monoclinic TaSb<sub>2</sub>(001)/rhombohedral B(10-11) interface / r2SCAN+rVV10 / shortest nearest-neighbor distance across the interface 2.14 Å
monoclinic Nb<sub>6</sub>C<sub>5</sub>(021)/hexagonal BN(0001) interface / r2SCAN+rVV10 / shortest nearest-neighbor distance across the interface 2.48 Å / interface dipole (ID) 0.710 eV